Computed values

Compound; Symmetry; Functional; Result
HfFe4B2; #136; r2SCAN meta-GGA; "size of the spin moment per hafnium atom with spin-orbit interaction included 0.17 μ_B; size of the spin moment per iron atom with spin-orbit interaction included 2.29 μ_B; total spin moment (SOC included) 8.51 μB per formula unit"
CaLaNi2Pt6B2; #65; r2SCAN meta-GGA; size of the spin moment per nickel atom with spin-orbit interaction included 0.64 μ_B
Tl2PbCu(NO2)6; #69; r2SCAN+U; size of the spin moment per copper atom with spin-orbit interaction included 0.55 μ_B
MnSbSe4; P2/m; r2SCAN+rVV10; "size of the spin moment per manganese atom with spin-orbit interaction included 3.31 μ_B; total spin moment (SOC included) 2.77 μB per formula unit"
Ta3VO8; #8; r2SCAN meta-GGA; size of the spin moment per vanadium atom with spin-orbit interaction included 1.86 μ_B
TlAmBr3; #63; r2SCAN+rVV10; "size of the spin moment per americium atom with spin-orbit interaction included 6.41 μ_B; total spin moment (SOC included) 6.86 μB per formula unit"
Cs3Ce2ThTe6; #12; r2SCAN+rVV10; size of the spin moment per cerium atom with spin-orbit interaction included 1.17 μ_B
CuPtCl5; C2/c; r2SCAN+rVV10; "size of the spin moment per copper atom with spin-orbit interaction included 0.23 μ_B; total spin moment (SOC included) 0.39 μB per formula unit"